1. orthorhombic K2PtS2 (011) with a cubic ZnSe (100) overlayer: r2SCAN+rVV10 work per unit area to separate the interface into two free surfaces 0.78 J m-2, minimum atom–atom distance between film and substrate 2.38 Å, interface dipole 2.48 eV